cubic RuAl(110) on top of tetragonal BaTiO3(100) was studied in r2SCAN+rVV10, where its shortest distance across equals 1.92 Å and its interface dipole equals 0.23 eV.
Within r2SCAN+rVV10, rhombohedral Ti2O3(0001) on top of trigonal Pr2O2S(0001) is found to have a shortest distance across of 1.87 Å and an interface dipole of 2.07 eV.
Within r2SCAN+rVV10, cubic Ir(100) on top of cubic CrN(100) is found to have a shortest distance across of 2.17 Å and an interface dipole of 2.25 eV.
Within r2SCAN+rVV10, Fm-3m Co2MnSi(111) on Fd-3m C(110), fit 3 is found to have a shortest distance across of 2.00 Å.
Within r2SCAN+rVV10, tetragonal Ti5Si4(100) on top of rhombohedral NaHoS2(0001) is found to have a shortest distance across of 2.60 Å and an interface dipole of 2.67 eV.
P21212 Pd7Se4(010) on I41/amd TiO2(101) was studied in r2SCAN+rVV10, where its shortest distance across equals 2.18 Å.
MoSi2-type TaNi2(110) on top of trigonal SrMg2As2(0001) was studied in r2SCAN+rVV10, where its shortest distance across equals 2.43 Å and its interface dipole equals 1.72 eV.
Within r2SCAN+rVV10, trigonal GeO2(10-10) on top of hexagonal perovskite Ba5Nb4O15(0001) is found to have a shortest distance across of 1.76 Å.
cubic Ir(111) on top of cubic ZrO2(111) was studied in r2SCAN+rVV10, where its shortest distance across equals 2.10 Å and its interface dipole equals 0.573 eV.
orthorhombic Si2N2O(100) on top of orthorhombic PbO(100) was studied in r2SCAN+rVV10, where its shortest distance across equals 2.41 Å.
hexagonal Ti(10-10) on top of orthorhombic BaPdS2(010) was studied in r2SCAN+rVV10, where its shortest distance across equals 2.34 Å and its interface dipole equals 0.82 eV.
Within r2SCAN+rVV10, Pm-3m MgAu(100) on Ia-3d Y3Al5O12(100) is found to have a shortest distance across of 1.86 Å and an interface dipole of 1.07 eV.
Within r2SCAN+rVV10, rhombohedral BiFeO3(11-20) on top of tetragonal SnO2(100) is found to have a shortest distance across of 1.96 Å.
tetragonal TiSb2(110) on top of cubic Ba2MgWO6(111) was studied in r2SCAN+rVV10, where its shortest distance across equals 2.07 Å and its interface dipole equals 2.57 eV.
Within r2SCAN+rVV10, monoclinic Pd5B2(201) on top of trigonal BaMg2Bi2(10-11) is found to have a shortest distance across of 2.54 Å.
Within r2SCAN+rVV10, CsCl-type NdHg(110) on top of cubic ScAuSn(110) is found to have a shortest distance across of 2.85 Å and an interface dipole of -0.91 eV.